Simulation summary

## Fm-3m BaTe(100) on Pnma GeS(100), fit 2
r²SCAN+rVV10 with HSE06 band edges results
valence-band edge of the film above that of the substrate: 0.162 eV
conduction-band edge of the film above that of the substrate: 0.517 eV

## triclinic Hg(PF6)I (P1)
HSE06 results
calculated Eg (direct): 3.08 eV
calculated SOC-corrected band gap: 2.73 eV
calculated Eg^dir (with SOC): 2.97 eV